Calculated properties

Formula; Space group; Case; Theory; Remark; Result
Rh3Zn2Sn; P-3m1; -; r²SCAN; -; DOS at E_F with SOC 0.23 per eV per atom
GdY2Ag3In3; Amm2; +1% (001) biaxial strain, out-of-plane dimension fixed; GGA-PBEsol; -; total magnetic moment per atom 0.79 Bohr magnetons per atom
sodium plumbite; Pbcn; -; r²SCAN; -; volume 17.2 Å³ per atom
Ca2ZnN2; I4/mmm; -; r²SCAN; -; "pressure coefficient of the highest-frequency mode 5.2 cm-1/GPa; mode Grüneisen parameter of the highest-frequency phonon 0.66; minimum mode Grüneisen parameter for frequencies at or above 50 cm-1 -0.31; K 87 GPa"
Rb2TiSe3; P-1; -; r²SCAN+rVV10; -; computed band gap 1.41 eV
VTe4; P4/mcc; -; r²SCAN+rVV10; -; bulk modulus 36 GPa
SrPd3Sn2; P6/mmm; -; r²SCAN; -; "mean atoms-in-molecules (AIM) charge on Sr 1.44 e; mean atoms-in-molecules (AIM) charge on Pd -0.67 e; mean atoms-in-molecules (AIM) charge on Sn 0.28 e"
Au2MnAl; P4/mmm; -; r²SCAN; -; "width of the photon-energy range with hyperbolic dispersion 0.00 eV; average interband contribution to Im(ε) in the 800–2500 nm range 30"
Ag2Al2TeS3; C2; interstitial H, in the growth that favours it most; r²SCAN with HSE06 band edges; -; defect formation energy at mid-gap 1.58 eV
Mg2CdSeS2(100) surface; Cmc21; -; r²SCAN; -; γ_surf 0.48 J/m2
GaAlO3; R32; -; r²SCAN; signs depend on the cell's orientation; "ionic contribution to the Pockels coefficient r11 0.03 pm/V; ionic contribution to the Pockels coefficient r41 0.07 pm/V"
film of Ru(0001) on HfO2(101) (tetragonal zirconia structure); -; -; r²SCAN+rVV10 with HSE06 band edges; -; Schottky barrier to the conduction band 2.39 eV
ordered Hf0.5Ti0.5N(10-14) surface; R-3m; HfTiN2 termination above HfTiN2; r²SCAN; -; tensile surface stress τ averaged over in-plane directions 4.3 N/m
alpha-aluminum(III) oxide; R-3c; defect pair of Al-site Zr and Al-site Si; r²SCAN; -; relative energy of the most stable configuration found at 3.85 Å separation (q = +2, closest pair set to zero) 0.05 eV
KLaSSe; R3m; -; r²SCAN; -; hole effective mass (harmonic mean over directions) 0.800 m0
ordered RuSe0.5S1.5; P21; Ru 3d5/2 core level; HSE06; -; electron binding energy with the valence band edge E_v taken as zero 277.38 eV